Calculated properties

According to DFT (r2SCAN), HfZrAs2 in P-6m2 has a bulk modulus K of 130 GPa.
According to DFT (r2SCAN), S substituting for N (4-fold site) in Li3H3N2 in Pm (1 in 8) (remark: doubtful) has a total magnetic moment per cell of 0.969 μB.
According to DFT (r2SCAN), Ca3MgTe4 in Cmmm has a crystallographic density D_x of 4.39 g cm⁻³, a decomposition energy ΔE_d (compound minus competing phases) of 39 meV per atom and a cohesive energy of the solid of 3.80 eV/atom.
According to DFT (r2SCAN), orthorhombic ZrV2B4 (zirconium vanadium boride) in Immm, #71 has a Zr-site V_zz of -2.40 ×10²¹ V/m², a Zr quadrupolar asymmetry parameter η_Q of 0.43, a magnitude of e²qQ/h at the Zr site of 10.2 MHz, a highest nuclear quadrupole resonance frequency of zirconium of 2.96 MHz, a V-site V_zz of -3.71 ×10²¹ V/m² and a V quadrupolar asymmetry parameter η_Q of 0.63.
At the r2SCAN with HSE06 band edges level, the point defect Ag(Zr) in polar orthorhombic ZrO2 (in the growth that favours it most) shows a formation energy ΔE_f with the Fermi level at the center of the bandgap of 1.74 eV.
At the r2SCAN+rVV10 level, monoclinic (O2)SnF5 in C2, #5 shows a specific heat c_v at 298 K of 0.668 J/g·K.
At the r2SCAN shifted to the HSE06 gap level, orthorhombic Bi2CuAlS5 (bismuth copper aluminum sulfide) in Cmc2_1, #36 shows a refractive index n_a at 589 nm of 3.41, a n_b(589 nm) of 3.34 and a real part of the refractive index for E ∥ c at 589 nm of 3.55.
According to DFT (r2SCAN), ScCuSn in P63mc (remark: metallic, and in good metals electrons carry most of the heat) has a K/μ of 1.49, a longitudinal sound velocity v_L of 5.16 km/s, a transverse sound velocity of 3.07 km/s, a mean sound velocity v_m of 3.39 km/s, a Debye temperature T_D of 378 K and a lower limit of lattice thermal conductivity of 0.88 W/mK.